Experimentally, Si (Fd-3m) has a standard entropy of 18.7 J/(mol K) (298.2 K, heat capacity integration). hexagonal diamond silicon (Si) [P6_3/mmc] was studied in PET-OMAD-S (machine-learned potential), where its absolute entropy at 298.15 K equals 20.65 J/(mol K).